Sc2AlB6 in P6/mmm by r²SCAN => Sc 3d PDOS per atom integrated over occupied states 1.9, occupied Sc 3d band center relative to the Fermi level -3.15 eV, Al 3p PDOS per atom integrated over occupied states 1.4, occupied Al 3p band center relative to the Fermi level -6.69 eV, B 2p PDOS per atom integrated over occupied states 2.6, occupied B 2p band center relative to the Fermi level -4.42 eV
LaGeSbO6 in P312 by r²SCAN => Ge 4p PDOS per atom integrated over occupied states 0.9, centroid of the occupied Ge 4p PDOS (E_VBM = 0) -3.86 eV, Sb 5s PDOS per atom integrated over occupied states 0.7, centroid of the occupied Sb 5s PDOS (E_VBM = 0) -7.30 eV, Sb 5p PDOS per atom integrated over occupied states 1.1, centroid of the occupied Sb 5p PDOS (E_VBM = 0) -3.97 eV